First-principles data

crystal  space group  case  theory  result
ZrTc2  Fd-3m, #227  -  r2SCAN meta-GGA  formation energy per atom -0.33 eV per atom
MgTeCl6  P-31c, #163  -  r2SCAN+rVV10  density ρ 2.89 g/cc; decomposition energy ΔE_d (compound minus competing phases) 27 meV per atom; energy of cohesion 2.83 eV per atom
Sr3La2Sn3  Cmcm, #63  -  r2SCAN meta-GGA  density ρ 5.02 g/cc; energy of cohesion 3.66 eV per atom; N(E_F) 0.08 per eV per atom
CaGaBr3  R3c, #161  -  optB86b-vdW  formation energy per atom -1.47 eV per atom
PbTi3O8  P-42_1m, #113  -  r2SCAN+rVV10  net magnetic moment μ 0.00 μ_B/atom
CaB2O4  I-4, #82  -  HSE06 hybrid DFT  net magnetic moment μ 0.00 μ_B/atom
BiSbSe2Te  -  two-dimensional (2D) nanosheet, 180°-twisted bilayer, Se-on-Te stacking  PBE+D3(BJ)  bilayer binding energy 0.390 J m⁻²
CaCuIn2  Cmcm, #63  -  anisotropic Eliashberg theory in PBEsol  superconducting critical temperature T_c (anisotropic Migdal–Eliashberg) 0.0 K